We ran DFT (r2SCAN) on CaSc2Ni3 [P4/mmm] and found that its imaginary part of the interband dielectric function at 3 eV is 9.6 and its imaginary part of the interband dielectric function at 5 eV is 8.9. When Pt2Bi [C2/m, No. 12] is calculated with DFT (r2SCAN), the imaginary part of the interband dielectric function at 0.5 eV is 82, the imaginary part of the interband dielectric function at 0.75 eV is 49, the imaginary part of the interband dielectric function at 1 eV is 38, the imaginary part of the interband dielectric function at 1.25 eV is 32, the imaginary part of the interband dielectric function at 1.5 eV is 30 and the imaginary part of the interband dielectric function at 2 eV is 23. When La2Pd4GaSi3 [P-4m2] is calculated with DFT (r2SCAN), the imaginary part of the interband dielectric function at 0.5 eV is 90, the imaginary part of the interband dielectric function at 0.75 eV is 47, the imaginary part of the interband dielectric function at 1 eV is 27, the imaginary part of the interband dielectric function at 1.25 eV is 20, the imaginary part of the interband dielectric function at 1.5 eV is 16 and the imaginary part of the interband dielectric function at 2 eV is 12. When Ca2La2Pt3 [R-3m, No. 166] is calculated with DFT (r2SCAN), the imaginary part of the interband dielectric function at 0.5 eV is 77, the imaginary part of the interband dielectric function at 0.75 eV is 31, the imaginary part of the interband dielectric function at 1 eV is 20, the imaginary part of the interband dielectric function at 1.25 eV is 14, the imaginary part of the interband dielectric function at 1.5 eV is 14 and the imaginary part of the interband dielectric function at 2 eV is 7.8. We ran DFT (r2SCAN) on LaScPd5Si2 [P4/mmm, No. 123] and found that its imaginary part of the interband dielectric function at 0.5 eV is 40, its imaginary part of the interband dielectric function at 0.75 eV is 46, its imaginary part of the interband dielectric function at 1 eV is 39, its imaginary part of the interband dielectric function at 1.25 eV is 32, its imaginary part of the interband dielectric function at 1.5 eV is 26 and its imaginary part of the interband dielectric function at 2 eV is 26. We ran r2SCAN+rVV10 on BaRhSb [P21/c, No. 14] and found that its imaginary part of the interband dielectric function at 3 eV is 9.3 and its imaginary part of the interband dielectric function at 5 eV is 5.8. We ran r2SCAN+rVV10 on Ta2PdSe2S4 [C2/m, No. 12] and found that its imaginary part of the interband dielectric function at 3 eV is 13 and its imaginary part of the interband dielectric function at 5 eV is 9.6. We ran DFT (r2SCAN) on Ti5NbSn2 [I4/mmm] and found that its imaginary part of the interband dielectric function at 3 eV is 14 and its imaginary part of the interband dielectric function at 5 eV is 9.8.